Simulation summary

crystal & symmetry & functional & remark & unit cell volume (4 atoms) [Å³] & volume per atom [Å³] \\
\hline
Fe1 Pd3 & P4/mmm & DFT-PBE & not the ground state & 58.80 & 14.70 \\